Computed values

| Formula | Symmetry | Theory | Ratio of the lowest phonon gap's upper edge to its lower (1 if there is no gap) by r2SCAN | Zero-point energy by r2SCAN [meV per atom] | Vibrational entropy at 298 K by r2SCAN [J/(mol K)] |
|---|---|---|---|---|---|
| monoclinic Y2Zr3Si4 | P2_1/c | r2SCAN, harmonic | 1.12 | 39.6 | 247.5 |